Crystal	Symmetry	Functional	Remark	Total spin moment [μB per formula unit]
CoAu7	Fm-3m	DFT-PBEsol	not the ground state; doubtful	1.66